Simulation summary

At the r²SCAN level, ordered Cd$_{0.25}$Zn$_{0.75}$Se in P-43m shows an average LO phonon energy of 29 meV.

At the r²SCAN level, ordered Cd$_{0.25}$Zn$_{0.75}$O in P3m1 shows an average LO phonon energy of 63 meV.

At the r²SCAN level, Y6MgSi2S14 in P3 shows an average LO phonon energy of 36 meV.

At the r²SCAN level, La4O4Se2S in Amm2 shows an average LO phonon energy of 39 meV.

At the r²SCAN+rVV10 and r²SCAN level, SrY$_{2}$Te$_{4}$ in P2/m shows an average LO phonon energy of 22 meV.

According to r²SCAN+rVV10 and r²SCAN, C$_{16}$H$_{12}$Ag$_{2}$N$_{8}$ in P-1 has an average LO phonon energy of 19 meV.

According to r²SCAN, HP-bismuth trioxide has an average LO phonon energy of 49 meV.

According to r²SCAN, CuCo4AlSe8 in F-43m has an average LO phonon energy of 34 meV.